Simulation summary

At the PBEsol+DMFT level, CV2 (P-3m1) shows a coefficient of the T-linear term in the electronic heat capacity of 2.976 mJ/(mol K²). As measured, VC0.5 (alloy, orthorhombic, Pbcn) has a Sommerfeld coefficient of 2.27 mJ/(mol K²). According to DFT (PBEsol), β-TeO3 (external pressure of 6 GPa) has a frequency of the lowest Γ-point optical mode (negative values denote imaginary frequencies) of 200.8 cm-1, a coefficient of linear expansion at 300 K averaged over the three principal axes of 6.314 ppm/°C, a basal-plane linear expansion coefficient α_⊥ at 300 K of 6.602 ppm/°C, a linear thermal expansion coefficient parallel to the c axis at 300 K of 5.738 ppm/°C, a mean Gruneisen parameter ⟨γ⟩ (300 K) of 0.876 and an isobaric heat capacity at 300 K of 71.40 J/(mol K). According to PBEsol+DMFT, Cu2Rh (P-62m) has a coefficient of the T-linear term in the electronic heat capacity of 9.126 mJ/(mol K²). At the PBEsol+DMFT level, a (010) film of Ir2Pt (about 12 Å thick, with Co for the outermost Ir) shows a coefficient of the T-linear term in the electronic heat capacity of 25.320 mJ/(mol K²). At the r2SCAN meta-GGA level, SnCoHf (F-43m) shows an E_hull of 38 meV atom⁻¹, a cohesive energy (E_coh) of 5.14 eV/atom, a D(E_F) of 1.24 per eV per atom, a Sommerfeld constant without mass enhancement of 8.79 mJ/(mol K²), a density of 10.38 g/cm^3 and an energy of formation including the spin-orbit interaction of -0.354 eV/atom. According to r2SCAN+rVV10, a-B2O3-SiO2-Y2O3 (molar ratio 49.6:37.4:13) (remark: a learned potential made the glass) has a vibrational contribution to the entropy at 300 K of 1.71 k_B per atom and a zero-point energy (ZPE) of 113 meV atom⁻¹. According to PBEsol+DMFT, Nb6C2ON3 (Cm) has a coefficient of the T-linear term in the electronic heat capacity of 4.98 mJ/(mol K²). At the r2SCAN meta-GGA level, CrSmB4 (Pbam) shows an E_hull of 0.0 meV atom⁻¹, a D(E_F) of 0.05 per eV per atom, a Sommerfeld constant without mass enhancement of 0.72 mJ/(mol K²), a density of 6.64 g/cm^3 and a net moment of the non-4f electrons of 0.00 μB per formula unit.